- Hf3Ta5 (space group P4/mmm): DFT-r2SCAN conventional cell volume 156.8 Å³, number of atoms in the cell 8, volume per atom 19.60 Å³
- CaMg2NBi (space group P4/mmm): PBEsol+D3 cell volume 93.70 Å³, number of formula units Z 1